When ScFeRh2 (space group Fm-3m) is calculated with DFT (r2SCAN), the density is 8.57 g/cm³, the energy above competing phases is 41 meV/atom, the cohesive energy is 5.51 eV/atom and the states at Fermi level is 0.45 per eV per atom. We ran DFT (PBE) on RbEuCl3 (rubidium europium chloride) (space group #62) and found that its density is 3.36 g/cm³, its energy above competing phases is -6 meV/atom and its cohesive energy is 3.67 eV/atom. When the Mg-Pd-Pt compound MgPdPt (space group #65) is calculated with DFT (r2SCAN), the density is 11.68 g/cm³, the energy above competing phases is 26 meV/atom, the cohesive energy is 4.46 eV/atom and the states at Fermi level is 0.47 per eV per atom. We ran DFT (PBE) on antiperovskite Ni3ZnC and found that its density is 7.85 g/cm³, its energy above competing phases is 43 meV/atom, its cohesive energy is 4.71 eV/atom and its states at Fermi level is 0.98 per eV per atom. When Zr3S2 (zirconium sulfide) (space group #189) is calculated with DFT (r2SCAN), the density is 5.61 g/cm³, the energy above competing phases is 253 meV/atom, the cohesive energy is 5.84 eV/atom and the states at Fermi level is 0.19 per eV per atom. We ran DFT (r2SCAN) on NaSiBO4 (space group #82) and found that its density is 2.80 g/cm³ and its cohesive energy is 5.99 eV/atom. When RbZn4As2P (space group #123) is calculated with DFT (r2SCAN), the density is 5.05 g/cm³, the energy above competing phases is -3 meV/atom and the cohesive energy is 2.37 eV/atom. When HfVGaC (hafnium vanadium gallium carbide) (space group #187) is calculated with DFT (PBE), the density is 9.12 g/cm³, the energy above competing phases is 87 meV/atom, the cohesive energy is 6.12 eV/atom and the states at Fermi level is 0.65 per eV per atom. We ran r²SCAN+U on lithium titanium silicate (space group #2) and found that its density is 2.96 g/cm³ and its energy above competing phases is 31 meV/atom. We ran r²SCAN+U on Ba4Mn3SnO12 (barium manganese tin oxide) (space group #166) and found that its density is 6.40 g/cm³ and its energy above competing phases is -3 meV/atom. When B2 HfRu (space group Pm-3m) is calculated with DFT (PBE), the density is 13.55 g/cm³, the cohesive energy is 7.35 eV/atom and the states at Fermi level is 0.20 per eV per atom. When ZrTcS2Br2 (space group #44) is calculated with DFT (r2SCAN), the density is 5.00 g/cm³, the energy above competing phases is 83 meV/atom and the cohesive energy is 4.66 eV/atom. We ran DFT (PBE) on Cs2CrO4 (space group C2/m) and found that its density is 3.96 g/cm³, its energy above competing phases is 22 meV/atom and its cohesive energy is 4.61 eV/atom. When Cs2CrO4 (orthorhombic, Pnma) is measured, the density is 4.237 g/cm³ (298 K). We ran r²SCAN+U on Ba6Mo2Tc3O18 (barium molybdenum technetium oxide) (space group #166) and found that its density is 6.72 g/cm³. We ran r²SCAN+U on K2Cr3F9 (potassium chromium fluoride) (space group #65) and found that its density is 3.38 g/cm³ and its states at Fermi level is 0.10 per eV per atom. We ran DFT (r2SCAN) on LiYZrO4 (space group Pmc21) and found that its density is 5.19 g/cm³ and its cohesive energy is 6.51 eV/atom.